formula, space group, theory, result
NiAs-type AuSn, -, PBE+rVV10L, conventional cell volume 93.23 Å³; number of formula units Z 2; volume per atom 23.31 Å³
antiperovskite Lu3InN, -, r²SCAN, cell volume (5 atoms) 101.0 Å³
ScGa3O6, Cm, GGA-PBEsol, unit cell volume (20 atoms) 223.4 Å³; volume per atom 11.17 Å³
strontium scandate, Ama2, GGA-PBEsol, cell volume (28 atoms) 468.8 Å³
Ti2TaAl3, P2/m, HSE, unit cell volume (Z = 1) 97.18 Å³; volume per atom 16.20 Å³
TiMoMn2Si2, Pmc21, r²SCAN, unit cell volume (Z = 2) 161.4 Å³
InGaAl2N4, P-42m, PET-OMat-S (machine-learned potential), volume of the unit cell (8 atoms) 97.14 Å³
cadmium telluride, Cmc21, PET-OMAD-S (machine-learned potential), unit cell volume (Z = 4) 274.2 Å³